Task: estimate the r²SCAN result for orthorhombic Rh1 Y1 Zr1 (Pmmn, orthorhombic).
Answer: yttrium electric field gradient (V$_{zz}$) -4.20 ×10²¹ V/m², electric field gradient asymmetry η at the yttrium nucleus 0.21, zirconium electric field gradient (V$_{zz}$) 4.92 ×10²¹ V/m², electric field gradient asymmetry η at the zirconium nucleus 0.10, magnitude of the Zr quadrupole coupling constant 20.9 MHz and highest zero-field quadrupole resonance frequency of the Zr nuclei 6.27 MHz

Q: What does r²SCAN give for Sr2Au5Ga2 (P4/mmm)?
A: The gallium electric field gradient (V$_{zz}$) is 2.44 ×10²¹ V/m², the electric field gradient asymmetry η at the gallium nucleus is 0.00, the magnitude of the Ga quadrupole coupling constant is 10.1 MHz and the highest zero-field quadrupole resonance frequency of the Ga nuclei is 5.05 MHz.

Task: estimate the r²SCAN result for tetragonal ordered LaMg$_{0.5}$Zn$_{1.5}$Pt$_2$ (P$\bar{4}$m2, tetragonal).
Answer: lanthanum electric field gradient (V$_{zz}$) 2.30 ×10²¹ V/m², electric field gradient asymmetry η at the lanthanum nucleus 0.41, magnitude of the La quadrupole coupling constant 11.4 MHz, highest zero-field quadrupole resonance frequency of the La nuclei 2.41 MHz, magnesium electric field gradient (V$_{zz}$) -0.13 ×10²¹ V/m² and electric field gradient asymmetry η at the magnesium nucleus 0.00

Task: estimate the r²SCAN result for tetragonal Ga4 Ir1 La2 Rh3 (P$\bar{4}$m2, tetragonal).
Answer: lanthanum electric field gradient (V$_{zz}$) 1.96 ×10²¹ V/m², magnitude of the La quadrupole coupling constant 9.77 MHz and highest zero-field quadrupole resonance frequency of the La nuclei 2.09 MHz

Task: estimate the r2SCAN+rVV10 result for monoclinic Ca1 F12 Nb2 (C2, monoclinic).
Answer: calcium electric field gradient (V$_{zz}$) -1.60 ×10²¹ V/m², electric field gradient asymmetry η at the calcium nucleus 0.12, magnitude of the Ca quadrupole coupling constant 1.58 MHz, highest zero-field quadrupole resonance frequency of the Ca nuclei 0.337 MHz, niobium electric field gradient (V$_{zz}$) 2.94 ×10²¹ V/m² and electric field gradient asymmetry η at the niobium nucleus 0.25

Q: What does r²SCAN give for tetragonal NaAlH$_4$?
A: The sodium electric field gradient (V$_{zz}$) is -0.066 ×10²¹ V/m², the electric field gradient asymmetry η at the sodium nucleus is 0.00, the magnitude of the Na quadrupole coupling constant is 0.167 MHz, the highest zero-field quadrupole resonance frequency of the Na nuclei is 0.084 MHz, the aluminum electric field gradient (V$_{zz}$) is 0.94 ×10²¹ V/m² and the electric field gradient asymmetry η at the aluminum nucleus is 0.00.

Task: estimate the r2SCAN+rVV10 result for rhombohedral Ga2 I6 Tl1 Y1 (R3, rhombohedral).
Answer: thallium electric field gradient (V$_{zz}$) 1.22 ×10²¹ V/m², electric field gradient asymmetry η at the thallium nucleus 0.00, yttrium electric field gradient (V$_{zz}$) -0.163 ×10²¹ V/m² and electric field gradient asymmetry η at the yttrium nucleus 0.00

Q: What does r²SCAN give for triclinic O9 S2 U1 (P$\bar{1}$, triclinic)?
A: The uranium electric field gradient (V$_{zz}$) is 91.2 ×10²¹ V/m² and the electric field gradient asymmetry η at the uranium nucleus is 0.11.